DFT results

| compound | space group | case | method | remark | result |
|---|---|---|---|---|---|
| defect chalcopyrite In2ZnSe4 | - | - | r²SCAN+rVV10 | - | bulk over shear modulus 1.92; longitudinal sound speed 3.47 km/s; transverse sound speed 1.93 km/s; mean sound speed 2.15 km/s; Debye temperature 214 K; minimum lattice thermal conductivity 0.46 W/(m K) |
| monoclinic CdAg2SiTeS3 | Cm, no. 8 | - | a model fitted to full electron-phonon transport (PBEsol, on bands fitted to HSE06's, with spin-orbit coupling) | - | best power factor with holes, as a mean over directions, by a model fitted to full matrix elements 8.5 μW/(cm K²) |
| AgCu2PSe4 | I-42m | interstitial Ag, in the growth that favours it most | r²SCAN with HSE06 band edges | further charges may be stable | formation energy with Fermi level in mid gap 1.24 eV |
| monoclinic AcLa2Cs3S6 | C2/m, no. 12 | - | r²SCAN+rVV10 | - | mean Bader charge (Cs) 0.79 e; mean Bader charge (La) 1.93 e; mean Bader charge (Ac) 2.06 e; mean Bader charge (S) -1.38 e |
| MgY2SnN4 | I-42m | - | PBEsol | - | electron effective mass 0.26 m_e |
| SrSi6N8 | Imm2 | - | r2SCAN | - | nearest neighbours (Si–N) 1.67 Å; nearest neighbours (Sr–N) 2.68 Å |
| rhombohedral HfAlLaSrO6 | R3, no. 146 | - | r2SCAN | - | volume 12 Å³/atom |
| amorphous zirconium bismuth lead oxide (Zr0.5Bi0.3Pb0.2O1.65) | - | - | r²SCAN+rVV10 | a learned potential made the glass; this method failed its lab check; its conductivities tend to be low | Allen-Feldman thermal conductivity at 300 K 0.574 W/(m K); thermal diffusivity at 300 K 0.282 mm²/s |